Crystal & Functional & Result \\
\hline
monolayer BiOCl contacted by Ag (100) & r²SCAN+rVV10 & work of separation without relaxation 0.420 J/m^2; interlayer spacing at the contact 2.783 Å; contact work function 4.291 eV \\
monolayer TiS3 on Au(111) & r²SCAN+rVV10 & work of separation without relaxation 0.651 J/m^2; interlayer spacing at the contact 2.81 Å; contact work function 5.28 eV; sheet-induced vacuum level shift -0.284 eV \\